GeNb2O6 (space group Cc), free holes | HSE06 + SOC | Seebeck coefficient at 300 K and a carrier concentration of 1e+18 cm⁻³: 610 μV K⁻¹ | Seebeck coefficient at 300 K and a carrier concentration of 1e+19 cm⁻³: 412 μV K⁻¹ | Seebeck coefficient at 300 K and a carrier concentration of 1e+20 cm⁻³: 219 μV K⁻¹ | Seebeck coefficient at 300 K and a carrier concentration of 1e+21 cm⁻³: 63 μV K⁻¹
BrCl2Cs (space group P63/mmc), +3% biaxial strain in the (0001) plane | TASK | electron effective mass: 3.65 m_e
InS2Se2Ta2 (space group Imm2) | DFT-r2SCAN | DOS at EF with SOC: 0.34 per eV per atom
GeO2 (space group C2/m) | vdW-DF3-opt1 | calculated bandgap energy: 2.01 eV [experiment: GeO2 (rutile, P42/mnm): band gap 4.68 eV]
cubic LiF (100)/tetragonal PbTiO3 (100) | r²SCAN+rVV10 | work of separation (WoS): 1.33 J/m^2 | shortest interfacial contact distance: 2.08 Å | interface dipole: -0.606 eV
MgNiSc3 (space group P21/m) | DFT-r2SCAN | worst-axis resistivity scaling figure of merit ρ0 × λ: 53.2 ×10⁻¹⁶ Ω m²
Au3Pd3Pt2 (space group Immm) | DFT-r2SCAN | lightness in the CIE L*a*b* color space: 84 | a* (CIELAB colour): 1 | CIELAB b* (+ yellow, − blue): 5 | CIELAB chroma C*: 5
CrFe2Pd2 (space group I4/mmm) | DFT-HSE06 (remark: doubtful) | atomic volume: 14.5 Å^3/atom